Calculated properties

Task: estimate the MACE-MPA-0 (machine-learned potential) result for BaAuSi2P3 [P21/m, monoclinic].
Answer: unit cell volume (Z = 2) 335.7 Å³ and volume per atom 23.98 Å³

Q: What does HSE06 give for rhombohedral Al4C3 [R-3m, rhombohedral]?
A: The unit cell volume (hexagonal axes) is 239.8 Å³, the number of formula units Z is 3 and the volume per atom is 11.42 Å³.

Q: What does PBEsol give for Be2ZnHgS4 [Pm]?
A: The unit cell volume (8 atoms) is 141.7 Å³.

Q: What does PBEsol give for B4P3N [P-43m, cubic]?
A: The unit cell volume is 80.22 Å³ and the number of formula units Z is 1.

Q: What does MACE-MPA-0 (machine-learned potential) give for Ge2Sc2SeTe4 [Cm]?
A: The unit cell volume (Z = 2) is 508.8 Å³.

Task: estimate the PET-MAD-S 1.6 (machine-learned potential) result for BiCl3 [Pm-3m, cubic].
Answer: unit cell volume (4 atoms) 157.5 Å³

Task: estimate the PBEsol result for Cu2SiTe3 [Fdd2].
Answer: unit cell volume (96 atoms) 2446 Å³

Q: What does r2SCAN give for LiBePO4 [I-4, tetragonal]?
A: The unit cell volume (Z = 2) is 138.0 Å³ and the volume per atom is 9.860 Å³.